Computed values

LDA run on tetragonal Y3Au2Ga (P4/mmm) finished: volume of the unit cell = 129.6 Å³, number of atoms in the cell = 6, volume per atom = 21.60 Å³
LDA run on tetragonal tantalum phosphide (I41md) finished: volume of the unit cell (8 atoms) = 122.2 Å³